First-principles data

In₂Al₄As₅P (P3m1) | B3LYP | calculated band-gap energy: 1.96 eV
InGaP₂ (R3m) | GGA-PBEsol | calculated band-gap energy: 0.74 eV; vs measured: InGaP2 (phase not stated): band gap = 1.83 eV (p-type layer in tandem cell)
MgZnSe2 (P-6m2), +3% uniaxial strain along [0001], other dimensions held | GGA-PBEsol | calculated band-gap energy: 0.00 eV
tripotassium phosphate (Pnma) | HSE06 | calculated band-gap energy: 5.82 eV
Ca₆P₃N (R3̄) | HSE06 | calculated band-gap energy: 2.04 eV
silver indium selenide (R3̄m) | WC | calculated band-gap energy: 0.00 eV; vs measured: AgInSe2 (chalcopyrite, I-42d): band gap = 1.2 eV (298 K)
RbCa(CO3)F (P-6m2) | HSE06 | calculated band-gap energy: 6.15 eV
BeMnGa₄Se₈ (P4̄) | HSE06 | calculated band-gap energy: 2.69 eV
SrPbSSe (R3m), in the SrCaSSe lattice | r²SCAN | calculated band-gap energy: 1.99 eV
Li₄BeF₆ (P1̄) | HSE06 | calculated band-gap energy: 10.01 eV
NaCl-type lanthanum arsenide | HSE06 | calculated band-gap energy: 0.00 eV
bismuth germanate (I4̄3d) | HSEsol | calculated band-gap energy: 4.97 eV; vs measured: band gap = 4.1 eV (eulytite, 298 K, approximate)
CdGaAlSe₃Te (P1), in the CdInAlSe₃Te lattice | GW (G0W0@r2SCAN) | calculated band-gap energy: 2.72 eV
Rb₃KRu₂O₈ (P3̄m1) | r²SCAN | calculated band-gap energy: 1.30 eV
MgMo₆Cl₁₄ (R3̄) | HSE06 | calculated band-gap energy: 4.00 eV
Mg₃Cu₂ (P3̄m1), in the Mg₃Zn₂ lattice | SCAN | calculated band-gap energy: 0.00 eV